tetragonal Ca2Zn4GaAl3 [P-4m2] by r2SCAN => electrons per atom (filled shells, Zn 3d) 9.9, band centre from the Fermi level (filled shells, Zn 3d) -7.57 eV, electrons per atom (filled shells, Ga 4s) 1.4, band centre from the Fermi level (filled shells, Ga 4s) -6.37 eV, electrons per atom (filled shells, Ga 4p) 2.9, band centre from the Fermi level (filled shells, Ga 4p) -2.98 eV
monoclinic CrTi6S12 [C2/m] by r2SCAN => elastic constant (C44) 58.9 GPa, elastic constant (C55) 41.4 GPa, elastic constant (C66) 34.2 GPa, elastic constant (C15) -11.5 GPa, elastic constant (C25) -2.6 GPa, elastic constant (C35) -27.5 GPa
rhombohedral Rh(NO2)3 [R-3] by HSE06 => calculated band gap 4.56 eV
Sc2PdZn3 [Fmmm] by r2SCAN => formation energy -0.53 eV per atom
monoclinic Li2Cu2NpSe4 [C2/m] by r2SCAN => formation energy -1.09 eV per atom
orthorhombic Rb2BeF4 (rubidium tetrafluoroberyllate) [Pnma] by r2SCAN => rms displacement at 298 K (Rb, a) 0.128 Å, rms displacement at 298 K (Rb, b) 0.135 Å, rms displacement at 298 K (Rb, c) 0.136 Å, rms displacement at 298 K (Be, a) 0.113 Å, rms displacement at 298 K (Be, b) 0.117 Å, rms displacement at 298 K (Be, c) 0.115 Å
monoclinic LaBi5O9 [Cm] by r²SCAN+SOC => undoped Seebeck coefficient (900 K) -475 μV/K
cubic Pd6Pb2B [Fm-3m] by r2SCAN => bulk modulus 136 GPa
cubic Ba2ZrTaO6 [Fm-3m] by TPSS => volume 14.4 Å³ per atom
tetragonal Zn2GeTe4 [I-42m] by r²SCAN+rVV10 and r²SCAN (remark: signs depend on the cell's orientation) => piezoelectric stress coefficient (e14) -0.05 C/m², piezoelectric stress coefficient (e36) -0.05 C/m²
rhombohedral Mg2InB2 [R-3m], spin-orbit: if heavy by isotropic Eliashberg theory in r²SCAN => superconducting temperature by isotropic Eliashberg theory 0.4 K
MnNiN [P2/m], 1 + 1 superlattice by SevenNet-0 (machine-learned potential) => shear modulus (Hill average) 41.19 GPa, Young's modulus (Hill average) 114.6 GPa, highest zone-centre vibration of the computed cell 521.4 cm⁻¹, Poisson's ratio (Hill average) 0.391, longitudinal speed of sound in a polycrystal 5.606 km/s, transverse speed of sound in a polycrystal 2.372 km/s